DFT results

Crystal	Space group	Functional	Bulk modulus K [GPa]
Ca2UO5	No. 14	r²SCAN	100